We ran r2SCAN on Fr₂TlYF₆ (Fm3̄m) and found that its electron band mass is 0.75 m0.